Task: estimate the r2SCAN+rVV10 result for intermetallic BaSrMgRh in R3m, #160.
Answer: elastic stiffness constant C11 39.0 GPa, elastic stiffness constant C12 30.5 GPa, elastic stiffness constant C13 9.3 GPa, elastic stiffness constant C33 21.6 GPa, elastic stiffness constant C44 4.1 GPa and elastic stiffness constant C14 1.4 GPa

Task: estimate the HSE06 + spin-orbit coupling result for electrons in SrCu2F8 in I422 (remark: The electrons are so heavy that they may hop rather than move in bands, which the calculation assumes).
Answer: Seebeck coefficient S at T = 300 K and doping concentration 1e+18 cm⁻³ -738 μV/K, Seebeck coefficient S at T = 300 K and doping concentration 1e+19 cm⁻³ -540 μV/K, Seebeck coefficient S at T = 300 K and doping concentration 1e+20 cm⁻³ -342 μV/K and Seebeck coefficient S at T = 300 K and doping concentration 1e+21 cm⁻³ -149 μV/K

Task: estimate the r2SCAN+rVV10 result for spinel MgSc2Se4 in Fd-3m, #227.
Answer: minimum interband spacing to the next-higher band over near-edge electron states 0.19 eV, electron effective mass in the lightest direction 0.57 mₑ, effective electron mass mn* in the direction of largest mass 0.57 mₑ, abs(Ec↑ − Ec↓) 0.00 eV, vertical energy gap from the conduction band edge to the next band up 0.21 eV and smallest energy separation to the next band among states near the valence band maximum 0.00 eV

Q: What does DFT-HSE06 give for ordered MgS0.5Te0.5 in I-42d, #122?
A: The second-order elastic constant C44 is 25.15 GPa, the VRH Poisson's ratio is 0.344, the longitudinal wave velocity of the polycrystalline aggregate is 4.760 km s⁻¹, the isotropic aggregate VS is 2.324 km s⁻¹ and the Debye temperature from elastic wave velocities is 257.3 K.

Q: What does DFT-r2SCAN give for intermetallic Sc2Pt in P-62m, #189?
A: The resistivity–mean free path product along the worst axis is 30.8 ×10⁻¹⁶ Ω m².

Q: What does DFT-r2SCAN give for intermetallic ScMgAgGa in F-43m, #216?
A: The K0 is 79 GPa.

Experimentally, In0.5Al0.5N (alloy, wurtzite, P63mc) has an optical gap of 2.56 eV (film, sputtered on sapphire, degenerate n-type 10^20-10^21 cm-3, Burstein-Moss shifted).
Q: What does WC give for ordered In0.5Al0.5N in R-3m, #166?
A: The calculated minimum direct energy gap is 2.269 eV.

Q: What does r2SCAN+rVV10 with HSE06 band edges give for P-6m2 WC(11-20) on R-3c Al2O3(01-12) (remark: this method failed a lab check: a barrier's change between two metals on one substrate)?
A: The Schottky barrier height for electrons is 4.08 eV and the Schottky barrier height for holes is 4.11 eV.

Task: estimate the DFT-r2SCAN result for ThFe4Co in P-6m2.
Answer: K0 137 GPa

Q: What does r2SCAN+rVV10 give for Hf3Pt2SSe9 in P3m1, #156 ([1-100] axis strained uniaxially by +1%)?
A: The average volume per atom is 24 Å³/atom.

Q: What does DFT-HSE06 give for Cu2CdSiSe2Te2 in Fmm2, #42 (ε_biax = -1.5% in the (100) plane)?
A: The largest Cu–ligand distance in the first coordination shell is 2.565 Å and the strain perpendicular to the (100) plane is 1.332 %.

Q: What does DFT-r2SCAN give for Zn2GeSiP4 in I-4?
A: The elastic stiffness constant C11 is 142 GPa, the elastic stiffness constant C12 is 59.9 GPa, the elastic stiffness constant C13 is 63.7 GPa, the elastic stiffness constant C33 is 141 GPa, the elastic stiffness constant C44 is 74.1 GPa and the elastic stiffness constant C66 is 72.3 GPa.

Q: What does GW (G0W0 from r2SCAN) give for MgHg2Se2S in Cmc21?
A: The calculated band gap is 1.5 eV.

Task: estimate the r2SCAN+rVV10 result for LaZnSbS in R-3m, #166 (evaluated at temperature T = 300 K).
Answer: median mean free path (MFP) of heat-conducting phonons 27 nm, median group velocity vg of the heat carriers 1.9 km s⁻¹ and median lifetime of heat-carrying phonons 14 ps

Task: estimate the r2SCAN + spin-orbit coupling result for the zinc chromium tin oxide ZnCr2SnO6 in R3, #146.
Answer: spin-only saturation magnetization μ₀M_s 0.67 T

Task: estimate the DFT-r2SCAN result for Sc2(CN2)3 in R-3c, #167.
Answer: energy spacing of the two uppermost valence bands 0.00 eV